Formula  Method  Remark  Result
Pd(110)/InSe monolayer contact  r²SCAN+rVV10  -  energy per unit area to separate the interface into unrelaxed slabs 1.368 J/m^2; interfacial separation d_int 1.95 Å; contact work function 4.796 eV
CuZn(110)/HfS2 monolayer contact  r²SCAN+rVV10  -  energy per unit area to separate the interface into unrelaxed slabs 0.488 J/m^2; interfacial separation d_int 2.76 Å; contact work function 4.78 eV; shift of the vacuum level caused by the 2D overlayer 0.334 eV
monolayer α-In2Se3 (octahedral In down) on Bi(01-12)  r²SCAN+rVV10  -  energy per unit area to separate the interface into unrelaxed slabs 0.373 J/m^2; interfacial separation d_int 3.32 Å; contact work function 4.16 eV; shift of the vacuum level caused by the 2D overlayer -0.352 eV
NbS2/WSSe monolayer (S side down) contact  r²SCAN+rVV10  -  energy per unit area to separate the interface into unrelaxed slabs 0.322 J/m^2; interfacial separation d_int 3.21 Å; contact work function 6.30 eV; shift of the vacuum level caused by the 2D overlayer -1.20 eV
Td-WTe2/antimonene monolayer contact  r²SCAN+rVV10  -  energy per unit area to separate the interface into unrelaxed slabs 0.224 J/m^2; interfacial separation d_int 3.54 Å; contact work function 4.72 eV; shift of the vacuum level caused by the 2D overlayer 0.0426 eV
Ta(110)/HfS2 monolayer contact  r²SCAN+rVV10  the sheet didn't stay whole  energy per unit area to separate the interface into unrelaxed slabs 2.820 J/m^2; interfacial separation d_int 1.95 Å; contact work function 4.988 eV; shift of the vacuum level caused by the 2D overlayer -0.015 eV
Nb(100)/MoSi2N4 monolayer contact  r²SCAN+rVV10  -  energy per unit area to separate the interface into unrelaxed slabs 0.769 J/m^2; interfacial separation d_int 2.521 Å; contact work function 3.650 eV; shift of the vacuum level caused by the 2D overlayer -0.240 eV
monolayer WSSe (S side down) on Os(0001)  r²SCAN+rVV10  -  energy per unit area to separate the interface into unrelaxed slabs 1.52 J/m^2; interfacial separation d_int 2.33 Å; contact work function 5.36 eV; shift of the vacuum level caused by the 2D overlayer -1.44 eV
Cr(110)/α-In2Se3 monolayer (tetrahedral In down) contact  r²SCAN+rVV10  the sheet didn't stay whole  energy per unit area to separate the interface into unrelaxed slabs 5.48 J/m^2; interfacial separation d_int 1.86 Å; contact work function 5.01 eV; shift of the vacuum level caused by the 2D overlayer 0.491 eV
NbSe2/MoSSe monolayer (Se side down) contact  r²SCAN+rVV10  -  energy per unit area to separate the interface into unrelaxed slabs 0.310 J/m^2; interfacial separation d_int 3.421 Å; contact work function 5.755 eV; shift of the vacuum level caused by the 2D overlayer 0.359 eV
monolayer MoSi2N4 on Ir(111)  r²SCAN+rVV10  -  energy per unit area to separate the interface into unrelaxed slabs 0.500 J/m^2; interfacial separation d_int 3.263 Å; contact work function 5.591 eV; shift of the vacuum level caused by the 2D overlayer -0.907 eV
monolayer Sb2Te3 on Cu(110)  r²SCAN+rVV10  the sheet didn't stay whole  energy per unit area to separate the interface into unrelaxed slabs 1.307 J/m^2; interfacial separation d_int 2.095 Å; contact work function 4.460 eV; shift of the vacuum level caused by the 2D overlayer -0.175 eV
graphite/antimonene monolayer contact  r²SCAN+rVV10  -  energy per unit area to separate the interface into unrelaxed slabs 0.250 J/m^2; interfacial separation d_int 3.68 Å; contact work function 4.31 eV; shift of the vacuum level caused by the 2D overlayer 0.326 eV
W(111)/PdS2 monolayer contact  r²SCAN+rVV10  the sheet didn't stay whole  energy per unit area to separate the interface into unrelaxed slabs 6.41 J/m^2; interfacial separation d_int 1.35 Å; contact work function 4.25 eV; shift of the vacuum level caused by the 2D overlayer 1.16 eV
Ti2CCl2/ZrSe2 monolayer contact  r²SCAN+rVV10  -  energy per unit area to separate the interface into unrelaxed slabs 0.243 J/m^2; interfacial separation d_int 3.372 Å; contact work function 4.623 eV; shift of the vacuum level caused by the 2D overlayer 0.569 eV